At the HSE06 level, AuTe2Cl [Cmcm] shows a calculated band gap of 0.27 eV.

At the r²SCAN+U level, Ba2Mn2O5 [I4/mmm] shows a magnetisation of 0.00 T and a lead of parallel spins over the best other order of -11 meV per magnetic atom.

According to r²SCAN+rVV10, Sn3(PO4)Br3 [R3] has a volume of 24.4 Å³/atom.

At the r²SCAN+U level, VMn2Cl6 [P-31m] shows a largest atomic moment of 4.49 μB, a magnetisation of 0.41 T and a lead of parallel spins over the best other order of -11.9 meV per magnetic atom.

At the LDA level, a freestanding sheet of cadmium(II) fluoride (two layers, turned 180°, F over F) shows a calculated smallest direct gap of 3.361 eV.

At the r²SCAN level, mercuric chromate [Cmcm] shows a net moment of 0.00 μB/atom.

At the GW (G0W0@PBE) level, carbon [Fd-3m] (-1.6% biaxial strain in the (001) plane) shows a calculated smallest direct gap of 7.260 eV. Experimentally, unstrained C (diamond, Fd-3m) has a smallest direct gap of 7.5 eV (approximate).

According to PBEsol, B3 aluminum arsenide (-1% biaxial strain in the (111) plane) has a calculated smallest direct gap of 1.951 eV. Experiment gives unstrained AlAs (F-43m) a smallest direct gap of 3.0 eV (approximate).

At the r²SCAN level, Ba2(O2)F2 [C2/m] shows a density of 5.28 g/cm³, an energy above competing phases of 20 meV/atom and a cohesive energy of 5.03 eV/atom.

At the r²SCAN level, K3Ag2O4 [C2/m] shows a largest atomic moment of 0.35 μB, a magnetisation of 0.00 T and a lead of parallel spins over the best other order of -23 meV per magnetic atom.

At the EDIP (force field) level, 2H-SiC [P63mc] (-1.5% biaxial strain in the (10-10) plane) shows a lowest optical phonon at the zone centre (negative if imaginary) of 313.4 cm⁻¹.

At the r²SCAN level, SiRuGe [P4/nmm] shows a resistivity times mean free path, ρλ (in the basal plane) of 26.62 10⁻¹⁶ Ω m², a resistivity times mean free path, ρλ (along c) of 21.61 10⁻¹⁶ Ω m², a Poisson's ratio (Hill average) of 0.269, a longitudinal speed of sound in a polycrystal of 6.205 km/s, a transverse speed of sound in a polycrystal of 3.490 km/s and an elastic Debye temperature of 467.4 K.

According to r²SCAN+rVV10, ScRhTe [F-43m] has a density of 7.48 g/cm³ and a cohesive energy of 5.38 eV/atom.

At the r²SCAN level, ScTiN2 [R-3m] shows a calculated band gap of 0.00 eV.

According to PET-MAD-S 1.6 (machine-learned potential), AlW3C2 [P6_3/mmc] has a lowest optical phonon at the zone centre (negative if imaginary) of 41.48 cm⁻¹.

At the r²SCAN+rVV10 level, GdOI2 [C2/m] shows an energy of formation of -2.20 eV/atom.